First-principles data

At the PBEsol+DMFT level, orthorhombic ZrRhPdAu (Pmmm, #47) (-1.6% uniaxial strain along [010]) shows an electronic heat capacity coefficient of 1.312 mJ/(mol K²).
According to PBEsol+DMFT, ε-dititanium nitride (Ti2N) has an electronic heat capacity coefficient of 4.251 mJ/(mol K²).
At the PBEsol+DMFT level, tetragonal Lu$_3$Co$_2$Zn (P4/mmm, #123) shows an electronic heat capacity coefficient of 15.012 mJ/(mol K²).
According to PBEsol+DMFT, orthorhombic Y$_2$PdSi (Amm2, #38) has an electronic heat capacity coefficient of 4.808 mJ/(mol K²).
At the PBEsol+DMFT level, monoclinic Co$_3$GaAl$_2$In (C2/m, #12) shows an electronic heat capacity coefficient of 22.113 mJ/(mol K²).
At the PBEsol+DMFT level, the (100) surface of CaNiCN (P4/nmm) (5.1 Å film) shows an electronic heat capacity coefficient of 5.248 mJ/(mol K²).
At the PBEsol+DMFT level, monoclinic TiAsSe (C2/m, #12) shows an electronic heat capacity coefficient of 1.137 mJ/(mol K²).
At the PBEsol+DMFT level, orthorhombic NiSnSb (Pmn2$_1$, #31) shows an electronic heat capacity coefficient of 2.508 mJ/(mol K²).
At the PBEsol+DMFT level, tetragonal Co$_2$IrNi$_3$Ga$_2$ (P$\bar{4}$m2, #115) (+1.5% biaxial strain in the (001) plane, other dimensions held) shows an electronic heat capacity coefficient of 110.08 mJ/(mol K²).
According to PBEsol+DMFT, tetragonal Ba$_2$Sr$_2$RhAu (P$\bar{4}$m2, #115) has an electronic heat capacity coefficient of 1.422 mJ/(mol K²).
At the PBEsol+DMFT level, tetragonal Ti$_2$VC$_3$(1 0 0) (I4/mmm, #139) (6.0 Å film) shows an electronic heat capacity coefficient of 9.390 mJ/(mol K²).
At the PBEsol+DMFT level, orthorhombic Cr$_3$BP (Cmcm, #63) shows an electronic heat capacity coefficient of 20.400 mJ/(mol K²).
According to PBEsol+DMFT, trigonal MoSn$_3$S$_4$Se$_4$ (P3m1, #156) has an electronic heat capacity coefficient of 12.42 mJ/(mol K²).
At the PBEsol+DMFT level, Ti2Fe (I4/mmm) (+0.5% biaxial strain in the (110) plane) shows an electronic heat capacity coefficient of 11.229 mJ/(mol K²).
According to PBEsol+DMFT, cubic VMo (Pm$\bar{3}$m, #221) has an electronic heat capacity coefficient of 3.448 mJ/(mol K²).
According to PBEsol+DMFT, tetragonal Hf$_4$NbN$_4$ (I4/m, #87) (at 5 GPa) has an electronic heat capacity coefficient of 6.993 mJ/(mol K²).
At the PBEsol+DMFT level, orthorhombic MoWGe$_4$ (Cmmm, #65) shows an electronic heat capacity coefficient of 3.084 mJ/(mol K²).
According to PBEsol+DMFT, orthorhombic Ru$_4$CoNi$_2$ (Fmm2, #42) has an electronic heat capacity coefficient of 35.245 mJ/(mol K²).
At the PBEsol+DMFT level, trigonal WMoSi$_4$C$_6$ (P3m1, #156) shows an electronic heat capacity coefficient of 6.82 mJ/(mol K²).
According to PBEsol+DMFT, orthorhombic Ti$_2$PtAl$_3$ (Cmmm, #65) has an electronic heat capacity coefficient of 12.978 mJ/(mol K²).
At the PBEsol+DMFT level, the (110) surface of Ti4FeZn (P4/mmm) (4.2 Å film) shows an electronic heat capacity coefficient of 44.460 mJ/(mol K²).
According to PBEsol+DMFT, tetragonal Sc$_4$FeIn$_3$ (P4/mmm, #123) has an electronic heat capacity coefficient of 21.896 mJ/(mol K²).
At the PBEsol+DMFT level, Y2Zn2NiPtGe4 (C222) shows an electronic heat capacity coefficient of 5.76 mJ/(mol K²).
At the PBEsol+DMFT level, orthorhombic TiMoPtAl$_3$ (Amm2, #38) shows an electronic heat capacity coefficient of 4.164 mJ/(mol K²).